Computed values

orthorhombic Al1 Mg2 Pd5 (space group Pbam, #55); PET-OMat-S (machine-learned potential); unit cell volume: 245.4 Å³; number of atoms in the cell: 16